| Compound | Space group | Case | Theory | Remark | Result |
|---|---|---|---|---|---|
| tetragonal Co2FeMn | P4/mmm, no. 123 | - | PBEsol+DMFT | - | largest lasting magnetic moment of any d shell in the paramagnetic regime 3.321 μ_B; largest instantaneous d-electron local moment 3.532 μ_B |
| Zr4C3Sb | P63/mmc | - | r²SCAN | - | abs. cross section per particle volume (small sphere in water, 400–700 nm) 18 μm²/μm³; abs. cross section per particle volume (small sphere in water, 700–1350 nm) 6.0 μm²/μm³ |
| Nb2RuTe4 | C2/m | - | r²SCAN | - | principal component of the electric field gradient at the ruthenium site 6.65 ×10²¹ V/m²; asymmetry parameter η of the Ru EFG tensor 0.88; absolute value of eQV_zz/h at the ruthenium nucleus 73.9 MHz; maximum ruthenium nuclear quadrupole resonance (NQR) frequency 19.9 MHz; principal component of the electric field gradient at the niobium site -4.04 ×10²¹ V/m²; asymmetry parameter η of the Nb EFG tensor 0.34 |
| orthorhombic Ta4BiKO4F16 | Pnn2, no. 34 | - | r²SCANh | without LO-TO splitting | highest Γ-point phonon frequency 975 cm-1 |
| tetragonal SnGa7 | I4/mmm, no. 139 | - | r²SCAN | - | average atomic basin volume of gallium from Bader analysis 18.7 Å3; average atomic basin volume of tin from Bader analysis 23.7 Å3 |
| Na2CaVO(PO4)2 | Pnma | - | HSE | - | theoretical bandgap energy 4.05 eV |
| BeZnSn2As4 | I-42m | (110) surface, ending in half a plane of As over BeZnAs2, from the bulk band edges | HSE | - | surface EA 4.54 eV |
| monoclinic Zn7AuAg2 | Cm, no. 8 | - | r²SCAN | - | DOS(E_F) (with SOC) 0.25 per eV per atom |